Q: What does Stillinger-Weber (force field) give for Zn2CdHgS3Se (Amm2)?
A: The S-wave velocity of the polycrystalline material is 2.305 km s⁻¹ and the Θ_D (elastic) is 269.7 K.

Task: estimate the DFT (PBEsol) result for trigonal Cr1 Hf1 N3 Ti1 (P3m1, no. 156) (remark: not the ground state).
Answer: S-wave velocity of the polycrystalline material 4.302 km s⁻¹ and Θ_D (elastic) 666.6 K

Task: estimate the DFT (PBEsol) result for Sr2SiS4 (P21/m).
Answer: S-wave velocity of the polycrystalline material 2.376 km s⁻¹ and Θ_D (elastic) 274.8 K

Experimentally, CoB (Pnma) has a Debye temperature of 696 K (calorimetric, low-temperature specific heat).
Q: What does DFT (PBEsol) give for orthorhombic cobalt monoboride (CoB) (Cmcm, no. 63)?
A: The S-wave velocity of the polycrystalline material is 4.545 km s⁻¹ and the Θ_D (elastic) is 768.4 K.

Task: estimate the HISS+SOC result for monoclinic Al1 Ga1 K2 O4 (P2/m, no. 10).
Answer: S-wave velocity of the polycrystalline material 4.299 km s⁻¹ and Θ_D (elastic) 631.7 K

Task: estimate the DFT (PBEsol) result for InGaSe2 (Pmn21).
Answer: S-wave velocity of the polycrystalline material 1.948 km s⁻¹ and Θ_D (elastic) 223.8 K

Q: What does r2SCAN meta-GGA give for monoclinic Cs1 I2 O6 Rb1 (Pm, no. 6)?
A: The S-wave velocity of the polycrystalline material is 1.786 km s⁻¹ and the Θ_D (elastic) is 218.5 K.

Q: What does r2SCAN meta-GGA give for HgMn3STe3 (C2)?
A: The S-wave velocity of the polycrystalline material is 1.560 km s⁻¹ and the Θ_D (elastic) is 168.8 K.

Q: What does DFT (PBEsol) give for hexagonal Ag1 La1 Sb1 (P-6m2, no. 187)?
A: The S-wave velocity of the polycrystalline material is 2.320 km s⁻¹ and the Θ_D (elastic) is 258.9 K.